According to r2SCAN meta-GGA, a S dopant on an O site in amorphous Te–O (33.3 at.% Te and 66.7 at.% O) (site average, Fermi energy at the valence band edge, μ from orthorhombic solid S₈ and O₂ molecules) (remark: the same calculation in HSE06 failed its lab check; a learned potential made the glass) has a defect formation enthalpy in charge state +2 of 0.30 eV, a defect formation enthalpy in charge state +1 of 1.69 eV, a defect formation enthalpy in charge state 0 of 2.16 eV and a defect formation enthalpy in charge state -1 of 4.78 eV. At the r2SCAN meta-GGA level, a S dopant on an O site in amorphous Nb–O (28.6 at.% Nb and 71.4 at.% O) (site average, Fermi energy at the valence band edge, μ from orthorhombic solid S₈ and O₂ molecules) (remark: the same calculation in HSE06 failed its lab check; a learned potential made the glass) shows a defect formation enthalpy in charge state +2 of -0.64 eV, a defect formation enthalpy in charge state +1 of 1.84 eV, a defect formation enthalpy in charge state 0 of 3.09 eV and a defect formation enthalpy in charge state -1 of 6.24 eV.